According to WC, TiVN (P3m1) has a cell volume (3 atoms) of 33.39 Å³.

At the r²SCAN level, TiNbAlC (P6_3mc) shows a cell volume (Z = 2) of 113.2 Å³.

At the HISS level, ordered Ga0.8Al0.2As0.4Sb0.6 (Imm2) shows a cell volume (20 atoms) of 518.8 Å³ and a volume per atom of 25.94 Å³.

According to PET-OMAD-S (machine-learned potential), Hf2GaSi3 (R-3m) has a cell volume (hexagonal axes) of 277.8 Å³ and a number of atoms in the cell of 18.

According to r²SCAN, Sc3Cu2AuSi3 (P-62m) has a cell volume (18 atoms) of 293.8 Å³.

At the r²SCAN level, β-AgAlO2 shows a cell volume (Z = 4) of 203.7 Å³.

At the r2SCAN+D4 level, ThCuPO (P4/nmm) shows a cell volume (8 atoms) of 124.6 Å³ and a volume per atom of 15.58 Å³.

According to r2SCAN+U, CuWO4 (I4_1/a) has a cell volume of 535.2 Å³ and a number of atoms in the cell of 48.

At the r²SCAN level, In3SbAs2 (Imm2) shows a cell volume (Z = 2) of 367.6 Å³.

According to r²SCAN, LaLu2Ga2 (I4/mmm) has a cell volume (Z = 2) of 260.4 Å³.

According to r²SCAN, YHf3F15 (P-1) has a cell volume (Z = 4) of 989.5 Å³.

At the HISS level, TaPtCu4 (F-43m) shows a cell volume of 307.0 Å³ and a number of formula units Z of 4.

According to WC, cubic BaSnO3 has a cell volume of 71.77 Å³ and a number of formula units Z of 1.

According to HSEsol, Cu2AlBS4 (I-4) has a cell volume of 254.7 Å³ and a number of formula units Z of 2.

According to r²SCAN, HfTeS (P-3m1) has a cell volume of 165.5 Å³ and a number of atoms in the cell of 6.

At the PBEsol level, Ga2BiSb (I-42d) shows a cell volume of 481.0 Å³ and a number of atoms in the cell of 16.

According to r2SCANh, TlAg16Al15Se24S8 (P1) has a cell volume of 1529 Å³ and a number of atoms in the cell of 64.

At the r2SCAN+rVV10 level, CuAmCl6 (C2/m) shows a cell volume (Z = 2) of 403.8 Å³.

According to r²SCAN, Ba2Zn2As2O (P6_3/mmc) has a cell volume (14 atoms) of 325.8 Å³.

According to PBEsol, LaRh2B2N (I4/mmm) has a cell volume of 148.0 Å³, a number of formula units Z of 2 and a volume per atom of 12.33 Å³.

At the r²SCAN level, SmAuAs2 (Pnma) shows a cell volume of 341.9 Å³ and a number of atoms in the cell of 16.

At the r²SCAN level, YScBe2B2 (P-3m1) shows a cell volume (Z = 1) of 76.92 Å³.

According to SevenNet-0 (machine-learned potential), DyAlO3 (Pnma) has a cell volume (Z = 4) of 208.6 Å³ and a volume per atom of 10.43 Å³.

At the PBE+D3(BJ) level, VHfTaSe6 (P3m1) shows a cell volume of 192.3 Å³ and a number of atoms in the cell of 9.